Computed values

| compound | space group | case | functional | remark | result | expt. |
|---|---|---|---|---|---|---|
| MgZnC2N4 | R-3m | - | HSE06 | - | calculated minimum direct band gap 4.317 eV | - |
| AgMoO2(PO4) | P2_1/c | Cd dopant on an Ag site, 4e site at (0.37, 0.7, 0.86), most favorable growth conditions for the defect | r2SCAN with HSE06 band edges | further charges may be stable | defect formation energy at the valence band maximum (q = +1) -1.46 eV | - |
| Li5V(PO4)2F2 | P2_1/c | - | r2SCAN+U | - | elastic tensor component C11 128 GPa; elastic tensor component C12 61.4 GPa; elastic tensor component C13 65.6 GPa; elastic tensor component C22 162 GPa; elastic tensor component C23 39.1 GPa; elastic tensor component C33 135 GPa | - |
| rhombohedral Ca3SiO5 | R3m | +1% uniaxial strain along [0001], other dimensions held | PBEsol | - | strain energy 0.692 meV atom⁻¹; uniaxial tensile stress (negative in compression) 1.632 GPa | - |
| Ca2Pd4Ga3Si | P-4m2 | - | r2SCAN | - | interband imaginary permittivity ε″ at 3 eV 5.2; interband imaginary permittivity ε″ at 5 eV 6.2 | - |
| YScCu2Si2 | P-3m1 | - | r2SCAN | - | interband imaginary permittivity ε″ at 3 eV 8.3; interband imaginary permittivity ε″ at 5 eV 10 | - |
| In2Ga | C2/m | - | PBEsol | - | density 7.191 g/cc; average nearest-neighbor distance 2.957 Å; lattice constant a 10.67 Å; cell length b 4.309 Å; lattice parameter c 6.716 Å; β angle of the conventional unit cell 116.4 ° | - |
| γ-TeO2 | P212121 | Sn on Te's site, in the growth that favours it most | r2SCAN with HSE06 band edges | further charges may be stable | energy of defect formation with the Fermi level at the gap centre 2.56 eV | - |
| NbNi | P4/mmm | - | SevenNet-l3i5 (machine-learned potential) | doubtful: it relaxed to a cell whose proportions differ from the given one's by over 8% | polycrystalline shear modulus in the Voigt-Reuss-Hill approximation 50.76 GPa; Young's modulus E in the Hill approximation 142.0 GPa; C11 283.8 GPa; C12 172.3 GPa; C13 218.1 GPa; C33 370.8 GPa | NbNi (amorphous): Young's modulus = 130 GPa |
| Ra2HfSe2S2 | I4/mmm | - | r2SCAN+rVV10 shifted to the HSE06 gap | - | static index of refraction (electronic only) 2.54; ion-clamped dielectric constant 6.43; 589 nm refractive index 2.81; zero-frequency electronic birefringence Δn(0) 0.011; optical birefringence at 589 nm 0.009; optical absorption edge at 1 μm⁻¹ (direct transitions only) 2.41 eV | - |
| monoclinic HfO2 | P21/c | Sn on Hf's site next to Sn on Hf's site | HSE06 | - | pairing energy (Fermi level at the host's own trapped hole's level, positive means attraction) 0.02 eV; pairing energy (Fermi level in the middle of the gap, positive means attraction) 0.04 eV; pairing energy (neutral defects, positive means attraction) 0.04 eV | - |
| YNiSi | Pnma | - | r2SCAN | - | volume 17 A^3/atom | - |
| Pt7Si | Fm-3m | - | PET-OMat-S (machine-learned potential) | - | polycrystalline shear modulus in the Voigt-Reuss-Hill approximation 36.75 GPa; Young's modulus E in the Hill approximation 104.4 GPa; C11 250.6 GPa; C12 203.4 GPa; C44 49.41 GPa; Poisson's ratio (Voigt–Reuss–Hill average) 0.421 | - |
| BiInS3 | P2_1/m | - | r2SCAN+rVV10 | - | electron effective mass 0.35 mₑ | - |
| NaTlZrF6 | P-31c | - | HSE06 | - | calculated band-gap energy 6.8 eV | - |
| Y3Cu2Ga | P4/mmm | - | r2SCAN | - | bulk modulus B0 73 GPa | - |